Computed values

According to PBEsol, TiGeAs (#129) has a unit-cell volume (Z = 2) of 97.02 Å³.

At the SevenNet-0+D3(BJ) (machine-learned potential) level, As2SeSCl2 (#6) shows a unit cell volume of 142.0 Å³ and a number of formula units Z of 1.